Calculated properties

Calculations on Zn2NBr (Pna21) with PET-OMAD-S (machine-learned potential) yield a unit-cell volume of 279.4 Å³, a number of atoms in the cell of 16 and a volume per atom of 17.46 Å³.